Calculated properties

MnWMoO6 in Pc / r2SCAN+U / Curie temperature T_C: 101 K / mean-field ordering temperature: 154 K / paramagnetic Curie–Weiss temperature: -48 K / magnon bandwidth: 52 meV / spin-wave exchange stiffness D: 102 meV Å² / micromagnetic exchange constant: 1.2 pJ/m